Task: estimate the DFT-r2SCAN result for CeTiGe (P4/nmm).
Answer: plasma energy 2.44 eV, Fermi velocity v_F (rms) 2.13 ×10⁵ m/s, electrical resistivity times electron MFP 19.9 ×10⁻¹⁶ Ω m², smallest intraband plasma frequency 2.41 eV, plasma frequency along the direction where it is highest 2.50 eV and ρ × λ (best axis) 19.3 ×10⁻¹⁶ Ω m²

Task: estimate the DFT-r2SCAN result for Sn2NiSr2 (C2/m).
Answer: plasma energy 2.91 eV, Fermi velocity v_F (rms) 3.83 ×10⁵ m/s, electrical resistivity times electron MFP 24.7 ×10⁻¹⁶ Ω m², smallest intraband plasma frequency 1.99 eV, plasma frequency along the direction where it is highest 3.81 eV and ρ × λ (best axis) 15.3 ×10⁻¹⁶ Ω m²

Task: estimate the DFT-r2SCAN result for Al4Mo (Cm).
Answer: plasma energy 2.04 eV, Fermi velocity v_F (rms) 2.56 ×10⁵ m/s, electrical resistivity times electron MFP 35.9 ×10⁻¹⁶ Ω m², smallest intraband plasma frequency 1.17 eV, plasma frequency along the direction where it is highest 2.77 eV and ρ × λ (best axis) 22.3 ×10⁻¹⁶ Ω m²

Q: What does DFT-r2SCAN give for Ni3Mo3C (Fd-3m)?
A: The plasma energy is 2.31 eV, the Fermi velocity v_F (rms) is 1.49 ×10⁵ m/s, the electrical resistivity times electron MFP is 15.2 ×10⁻¹⁶ Ω m² and the transport spin polarization P_t is 11 %.

Q: What does DFT-r2SCAN give for Al4HfY (F-43m)?
A: The plasma energy is 3.10 eV, the Fermi velocity v_F (rms) is 5.10 ×10⁵ m/s and the electrical resistivity times electron MFP is 26.3 ×10⁻¹⁶ Ω m².

Task: estimate the DFT-r2SCAN result for Cu9Ni2La3 (Immm).
Answer: plasma energy 3.38 eV, Fermi velocity v_F (rms) 4.20 ×10⁵ m/s, electrical resistivity times electron MFP 19.6 ×10⁻¹⁶ Ω m², smallest intraband plasma frequency 2.51 eV, plasma frequency along the direction where it is highest 4.38 eV and ρ × λ (best axis) 12.7 ×10⁻¹⁶ Ω m²

Q: What does DFT-r2SCAN give for La5Ni2Cu5 (C2/m)?
A: The plasma energy is 2.98 eV, the Fermi velocity v_F (rms) is 3.14 ×10⁵ m/s, the electrical resistivity times electron MFP is 18.6 ×10⁻¹⁶ Ω m², the smallest intraband plasma frequency is 2.46 eV, the plasma frequency along the direction where it is highest is 3.47 eV and the ρ × λ (best axis) is 14.0 ×10⁻¹⁶ Ω m².

Q: What does DFT-r2SCAN give for Mg2Co3Si (R-3m)?
A: The plasma energy is 3.07 eV, the Fermi velocity v_F (rms) is 2.84 ×10⁵ m/s, the electrical resistivity times electron MFP is 16.4 ×10⁻¹⁶ Ω m², the smallest intraband plasma frequency is 3.06 eV, the plasma frequency along the direction where it is highest is 3.09 eV and the ρ × λ (best axis) is 16.1 ×10⁻¹⁶ Ω m².